When Pb5SnTe6 (C2/m) (+2.25% biaxial strain in the (100) plane) is calculated with DFT (r2SCAN), the min. optical phonon freq. at Γ (imag. as negative) is -42.64 cm⁻¹.

We ran DFT (PBEsol) on Nb$_5$Mo$_3$ (P4/mmm) ((100) biaxial strain, ε = +2%) and found that its min. optical phonon freq. at Γ (imag. as negative) is 48.11 cm⁻¹.

When HfMoGe (Pnma) ((100) biaxial strain, ε = +1.5%) is calculated with DFT (PBEsol), the min. optical phonon freq. at Γ (imag. as negative) is 79.49 cm⁻¹.

When Bi2ScAlO6 (R3) is calculated with DFT (r2SCAN), the min. optical phonon freq. at Γ (imag. as negative) is 75.52 cm⁻¹, the ε$_∞$ (isotropic average) is 5.497, the direction-averaged n(0) is 2.345 and the optical anisotropy Δn (n$_e$ − n$_o$) is -0.063.

We ran DFT (PBEsol) on fluorite thoria and found that its min. optical phonon freq. at Γ (imag. as negative) is 282.9 cm⁻¹, its lattice thermal conductivity at 300 K, averaged over x, y and z is 17.58 W/m-K and its average lattice thermal conductivity of the isotopically pure crystal at 300 K is 17.59 W/m-K. As measured, ThO2 (Fm-3m) has a thermal conductivity of 13 W/(m K) (300 K).

When MgScS2 (R-3m) is calculated with PET-OMAD-S (machine-learned potential), the min. optical phonon freq. at Γ (imag. as negative) is 203.8 cm⁻¹.

When Ta$_3$Mn$_3$Ir$_3$Al$_2$Tl (Imm2) ((001) biaxial strain, ε = -1.5%) is calculated with DFT (r2SCAN), the min. optical phonon freq. at Γ (imag. as negative) is 100.3 cm⁻¹.